With TPSS, we obtain for Ba<sub>2</sub>Zn in I4/mmm, #139 a unit cell volume of 253.7 Å³ and a number of atoms in the cell of 6.

With optPBE-vdW, we obtain for Br<sub>3</sub>F in Cmc2<sub>1</sub>, #36 a unit cell volume (16 atoms) of 461.0 Å³.

Calculations on Hg2Mg3ZnS4Se2 in Pm with MACE-MPA-0+D3(BJ) (machine-learned potential) yield a unit cell volume (12 atoms) of 289.6 Å³.

With SCAN, we obtain for LiZn<sub>2</sub>Pt in Fm-3m, #225 a unit cell volume of 213.7 Å³ and a number of formula units Z of 4.

With DFT-r2SCAN, we obtain for BaCuSi in P6<sub>3</sub>/mmc, #194 a unit cell volume (6 atoms) of 150.8 Å³ and a volume per atom of 25.14 Å³.

With WC, we obtain for K2NaLiTe2 in P-4m2 a unit cell volume of 191.8 Å³, a number of atoms in the cell of 6 and a volume per atom of 31.96 Å³.

Calculations on Ca<sub>2</sub>AuBi in Immm, #71 with DFT-r2SCAN yield a unit cell volume of 217.4 Å³ and a number of atoms in the cell of 8.

With MACE-MPA-0 (machine-learned potential), we obtain for B1 indium(III) nitride a unit cell volume (Z = 4) of 103.5 Å³.

Calculations on Na<sub>2</sub>HgCd in Fm-3m, #225 with DFT-r2SCAN yield a unit cell volume of 402.6 Å³ and a number of formula units Z of 4.

With DFT (LDA), we obtain for Sn<sub>4</sub>C<sub>3</sub>Ge in Pmm2, #25 a unit cell volume (Z = 1) of 143.0 Å³ and a volume per atom of 17.87 Å³.

Calculations on rock-salt GeSe in Fm-3m with DFT-r2SCAN yield a unit cell volume (Z = 4) of 177.4 Å³.

With DFT-r2SCAN, we obtain for VMnFeAl in F-43m a unit cell volume (Z = 4) of 213.3 Å³.